{"compound": "Sr2Ag2BiSb", "space_group": "P-6m2", "method": "r2SCAN+rVV10", "ε″ (interband, 0.5 eV)": 3.1, "ε″ (interband, 0.75 eV)": 3.8, "ε″ (interband, 1 eV)": 4.0, "ε″ (interband, 1.25 eV)": 4.1, "ε″ (interband, 1.5 eV)": 5.3, "ε″ (interband, 2 eV)": 9.7}
{"compound": "Au1 C2 Cu1 V4", "space_group": "P-6m2, #187", "method": "r2SCAN meta-GGA", "ε″ (interband, 3 eV)": 14, "ε″ (interband, 5 eV)": 10}
{"compound": "Ag1 Ba1 Pt1 Sn2", "space_group": "P4/nmm, #129", "method": "r2SCAN meta-GGA", "ε″ (interband, 0.5 eV)": 48, "ε″ (interband, 0.75 eV)": 28, "ε″ (interband, 1 eV)": 25, "ε″ (interband, 1.25 eV)": 21, "ε″ (interband, 1.5 eV)": 19, "ε″ (interband, 2 eV)": 13}
{"compound": "N2 P1 Ti4 Zn1", "space_group": "P-6m2, #187", "method": "r2SCAN meta-GGA", "ε″ (interband, 0.5 eV)": 60, "ε″ (interband, 0.75 eV)": 54, "ε″ (interband, 1 eV)": 44, "ε″ (interband, 1.25 eV)": 29, "ε″ (interband, 1.5 eV)": 24, "ε″ (interband, 2 eV)": 19}
{"compound": "SrCaZn3", "space_group": "Cmcm", "method": "r2SCAN meta-GGA", "ε″ (interband, 3 eV)": 3.2, "ε″ (interband, 5 eV)": 3.2}
{"compound": "Ba2RhSbO6", "space_group": "Fm-3m", "method": "r2SCAN meta-GGA", "ε″ (interband, 0.5 eV)": 0.06, "ε″ (interband, 0.75 eV)": 0.08, "ε″ (interband, 1 eV)": 0.75, "ε″ (interband, 1.25 eV)": 0.84, "ε″ (interband, 1.5 eV)": 0.49, "ε″ (interband, 2 eV)": 0.31}
{"compound": "Ca2Pd2Sb", "space_group": "C2/c", "method": "r2SCAN meta-GGA", "ε″ (interband, 0.5 eV)": 45, "ε″ (interband, 0.75 eV)": 24, "ε″ (interband, 1 eV)": 21, "ε″ (interband, 1.25 eV)": 23, "ε″ (interband, 1.5 eV)": 21, "ε″ (interband, 2 eV)": 16}
{"compound": "Ga1 Ge2 Sc1", "space_group": "I4/mmm, #139", "method": "r2SCAN meta-GGA", "ε″ (interband, 3 eV)": 19, "ε″ (interband, 5 eV)": 7.4}
{"compound": "Ag6SnTe4", "space_group": "Fmm2", "method": "r2SCAN+rVV10", "ε″ (interband, 0.5 eV)": 1.5, "ε″ (interband, 0.75 eV)": 2.8, "ε″ (interband, 1 eV)": 4.2, "ε″ (interband, 1.25 eV)": 8.0, "ε″ (interband, 1.5 eV)": 11, "ε″ (interband, 2 eV)": 17}
{"compound": "Y6IrSi2", "space_group": "P-62m", "method": "r2SCAN meta-GGA", "ε″ (interband, 0.5 eV)": 37, "ε″ (interband, 0.75 eV)": 39, "ε″ (interband, 1 eV)": 39, "ε″ (interband, 1.25 eV)": 30, "ε″ (interband, 1.5 eV)": 19, "ε″ (interband, 2 eV)": 11}
{"compound": "Sc3 Y2", "space_group": "I4/mmm, #139", "method": "r2SCAN meta-GGA", "ε″ (interband, 3 eV)": 8.2, "ε″ (interband, 5 eV)": 3.7}
{"compound": "Au4 Cu8 Ga1", "space_group": "Pmm2, #25", "method": "r2SCAN meta-GGA", "ε″ (interband, 0.5 eV)": 164, "ε″ (interband, 0.75 eV)": 83, "ε″ (interband, 1 eV)": 38, "ε″ (interband, 1.25 eV)": 22, "ε″ (interband, 1.5 eV)": 13, "ε″ (interband, 2 eV)": 10}
{"compound": "Al3 Er1 Ni2", "space_group": "P6/mmm, #191", "method": "r2SCAN meta-GGA", "ε″ (interband, 0.5 eV)": 84, "ε″ (interband, 0.75 eV)": 60, "ε″ (interband, 1 eV)": 36, "ε″ (interband, 1.25 eV)": 22, "ε″ (interband, 1.5 eV)": 14, "ε″ (interband, 2 eV)": 13}
{"compound": "C1 La5 Te4", "space_group": "I4, #79", "method": "r2SCAN+rVV10", "ε″ (interband, 0.5 eV)": 19, "ε″ (interband, 0.75 eV)": 7.4, "ε″ (interband, 1 eV)": 4.1, "ε″ (interband, 1.25 eV)": 2.9, "ε″ (interband, 1.5 eV)": 2.1, "ε″ (interband, 2 eV)": 4.1}
{"compound": "Ca1 Ga1 Ge1 Pt2", "space_group": "P4/nmm, #129", "method": "r2SCAN meta-GGA", "ε″ (interband, 0.5 eV)": 84, "ε″ (interband, 0.75 eV)": 49, "ε″ (interband, 1 eV)": 33, "ε″ (interband, 1.25 eV)": 22, "ε″ (interband, 1.5 eV)": 18, "ε″ (interband, 2 eV)": 11}
{"compound": "Ag1 In2", "space_group": "I41/amd, #141", "method": "r2SCAN meta-GGA", "ε″ (interband, 3 eV)": 7.5, "ε″ (interband, 5 eV)": 2.0}
{"compound": "Ca3 In2 Zn4", "space_group": "C2/m, #12", "method": "r2SCAN meta-GGA", "ε″ (interband, 3 eV)": 6.3, "ε″ (interband, 5 eV)": 4.7}
{"compound": "Cr2 Si2 Tb1", "space_group": "I4/mmm, #139", "method": "r2SCAN meta-GGA", "ε″ (interband, 0.5 eV)": 8.5, "ε″ (interband, 0.75 eV)": 27, "ε″ (interband, 1 eV)": 23, "ε″ (interband, 1.25 eV)": 19, "ε″ (interband, 1.5 eV)": 12, "ε″ (interband, 2 eV)": 29}
{"compound": "Al1 Mn2 Si1", "space_group": "Pmmm, #47", "method": "r2SCAN meta-GGA", "ε″ (interband, 0.5 eV)": 31, "ε″ (interband, 0.75 eV)": 34, "ε″ (interband, 1 eV)": 35, "ε″ (interband, 1.25 eV)": 28, "ε″ (interband, 1.5 eV)": 24, "ε″ (interband, 2 eV)": 20}
{"compound": "Mg2ZnGa8", "space_group": "P4/mmm", "method": "r2SCAN meta-GGA", "ε″ (interband, 3 eV)": 8.7, "ε″ (interband, 5 eV)": 2.0}
{"compound": "Pd12 Pt1 Sn3", "space_group": "P4/mmm, #123", "method": "r2SCAN meta-GGA", "ε″ (interband, 0.5 eV)": 105, "ε″ (interband, 0.75 eV)": 64, "ε″ (interband, 1 eV)": 54, "ε″ (interband, 1.25 eV)": 47, "ε″ (interband, 1.5 eV)": 36, "ε″ (interband, 2 eV)": 24}
{"compound": "HfTe", "space_group": "P4/nmm", "method": "r2SCAN+rVV10", "ε″ (interband, 0.5 eV)": 44, "ε″ (interband, 0.75 eV)": 27, "ε″ (interband, 1 eV)": 12, "ε″ (interband, 1.25 eV)": 8.6, "ε″ (interband, 1.5 eV)": 8.1, "ε″ (interband, 2 eV)": 13}
{"compound": "Au2 Cu3 Si1", "space_group": "Cm, #8", "method": "r2SCAN meta-GGA", "ε″ (interband, 0.5 eV)": 52, "ε″ (interband, 0.75 eV)": 51, "ε″ (interband, 1 eV)": 39, "ε″ (interband, 1.25 eV)": 28, "ε″ (interband, 1.5 eV)": 24, "ε″ (interband, 2 eV)": 15}
{"compound": "Sc4Pt2Cu", "space_group": "R-3m", "method": "r2SCAN meta-GGA", "ε″ (interband, 3 eV)": 6.7, "ε″ (interband, 5 eV)": 9.4}